alpha-PbO; DFT-LDA; cell volume: 75.46 Å³; number of formula units Z: 2; volume per atom: 18.86 Å³
tetragonal In8Ag4La [I4/mmm]; r²SCAN; conventional cell volume (Z = 2): 591.8 Å³
orthorhombic SeSnO4 [Cmmm]; GGA-PBEsol; cell volume (Z = 2): 144.2 Å³
trigonal PtCs2C2 [P-3m1]; r²SCAN; unit-cell volume (5 atoms): 146.2 Å³
tetragonal BSi2Bi [I-42d]; vdW-DF2; volume of the unit cell (16 atoms): 338.2 Å³
trigonal Hf3S4SeTe [P3m1]; rev-vdW-DF2; unit cell volume (9 atoms): 212.1 Å³
orthorhombic Ga3AlPBi2As [Pmm2]; BEEF-vdW; unit cell volume: 223.4 Å³; number of formula units Z: 1
trigonal Sn3STe2 [P-3m1]; GGA-PBEsol; unit cell volume (Z = 1): 170.3 Å³